| Crystal | Space group | Functional | Unit cell volume [Å³] | Number of formula units Z |
|---|---|---|---|---|
| K2AlF5·H2O | Cmcm, No. 63 | r2SCAN meta-GGA | 541.2 | 4 |